{"formula": "CdSiP2", "sg": "Pna21", "xc": "DFT-r2SCAN", "unit cell volume [Å³]": 341.0, "number of atoms in the cell": 16}
{"formula": "BiZnF₆", "sg": "No. 148", "xc": "DFT-r2SCAN", "unit cell volume (hexagonal axes, Z = 3) [Å³]": 369.8}